First-principles data

Ag(111) on an AgAlTe2(101) substrate by r2SCAN+rVV10 → shortest distance across 2.72 Å, interface dipole 0.0306 eV
SrBi2O6 (No. 162) by r2SCAN+rVV10 → density 7.01 g/cm³, energy above competing phases 34 meV/atom, cohesive energy 4.19 eV/atom
KLiMoCl6 (No. 9) by r2SCAN+U+rVV10 → electron density of states mass 14 m_e, effective density of conduction states at 300 K 1.3e+21 per cm³, distance to the next conduction band of its spin 0.00 eV, distance to the conduction bottom of the other spin 1.18 eV, hole mass 5.4 m_e, hole density of states mass 4.0 m_e
Dy2O3 (dysprosium oxide) (No. 206), electrons as charge carriers by r2SCAN + SOC → Seebeck coefficient at 600 K (doping 1e+18 per cm³) -494 μV/K, Seebeck coefficient at 600 K (doping 1e+19 per cm³) -298 μV/K, Seebeck coefficient at 600 K (doping 1e+20 per cm³) -125 μV/K
brannerite-type zinc metavanadate (No. 12), molybdenum on the vanadium site by r2SCAN with HSE06 band edges (remark: further charges may be stable) → zero phonon line (hole capture at charge 0) 3.19 eV, relaxation energy (hole capture at charge 0) 0.66 eV, mean phonon energy (hole capture at charge 0) 73 meV, lower bound on the Huang Rhys factor (hole capture at charge 0) 9.0, classical barrier to nonradiative capture (hole capture at charge 0) 2.42 eV, emission peak if radiative (hole capture at charge 0) 2.53 eV
Nb5W2Mo5 (C2/m) by r2SCAN → absorption of a small sphere in water (400 to 700 nm) 11 μm²/μm³, absorption of a small sphere in water (700 to 1350 nm) 3.8 μm²/μm³
ScHf4N5 (No. 87), dilute Te impurity by r2SCAN (remark: it replaces N) → heat of solution at saturation 7.73 eV, change of volume 23.5 Å³ per solute atom
CaZrO3 (calcium zirconate) (No. 140) by r2SCAN shifted to the HSE06 gap → onset of direct absorption at 1 per μm 5.71 eV, calculated onset above band gap 0.35 eV, onset of direct absorption at 10 per μm 5.93 eV, direct absorption at 589 nm 0.00 per μm, efficiency of an ideal solar cell 0.5 μm thick by direct absorption 0.0 %
BiAsS3 (010) (No. 62), 5.7 Å thick film by HISS → calculated smallest direct gap 2.007 eV
CrSbS3 (P21/m), 121Sb Mössbauer spectrum by r2SCAN+rVV10 → isomer shift against InSb (Sb) -5.94 mm/s, quadrupole coupling (Sb) 6.07 mm/s, field gradient Vzz (Sb) -13.8 ×10²¹ V/m², field gradient's asymmetry (Sb) 0.34
Eu3FeO6 (No. 36), Eu-151 Mossbauer data by r2SCAN → mean isomer shift against EuF3 1.5 mm/s
TiVO4 (I41md) by r2SCAN+U (remark: has imaginary modes; without LO-TO splitting) → highest zone-center phonon 819 cm-1
Ba6SbSe4 (No. 63), Sb-121 Mossbauer data by r2SCAN+rVV10 → isomer shift against InSb (Sb) 1.00 mm/s, quadrupole coupling (Sb) 5.51 mm/s, field gradient Vzz (Sb) -12.6 ×10²¹ V/m², field gradient's asymmetry (Sb) 0.65
AgPuMo2O8 (No. 82) by r2SCAN → sizes of spin moments (with spin-orbit coupling, Pu) 4.24 μB, net spin moment (with spin-orbit coupling) 4.87 μB per formula unit
SrCu2As2 (103) (No. 139), Cu termination above As by r2SCAN → surface energy 0.40 J/m2
TmCrGe (P-62m) by r2SCAN → density 8.33 g/cm³, energy above competing phases 3 meV/atom, states at Fermi level 0.20 per eV per atom
La6NiRu2Cl3 (No. 12) by r2SCAN+rVV10 → interband ε2 (3 eV) 12, interband ε2 (5 eV) 5.1
MgTi4Zn5 (P4/mmm) by r2SCAN → colour CIELAB (L*) 77, colour CIELAB (a*) 2, colour CIELAB (b*) -4, colour CIELAB (C*) 4
CaCu5 (No. 216) by rSCAN → volume 14.4 Å³/atom
TiTa8 (No. 139) by r2SCAN → density 15.38 g/cm³, energy above competing phases 38 meV/atom, cohesive energy 7.56 eV/atom, states at Fermi level 1.42 per eV per atom
PdPt5Bi (No. 123) by r2SCAN → formation energy -0.04 eV/atom
hexagonal MoS2(0001) on CaAgP(10-10) by r2SCAN+rVV10 with HSE06 band edges → valence offset (film less substrate) -1.23 eV, conduction offset (film less substrate) 0.0717 eV
LaMoN3 (R3c) by r2SCAN → powder d 71.8 pm/V, largest d with pump and harmonic polarised alike 98.2 pm/V, Miller ratio 0.057 pm/V
Ba4Sn3O10 (No. 139), nitrogen on the oxygen site, direct coordinates 0 0.5 0, Wyckoff symbol 4c by r2SCAN with HSE06 band edges → unpaired electrons (charge +1) 2, unpaired electrons (charge 0) 1, unpaired electrons (charge -1) 0.00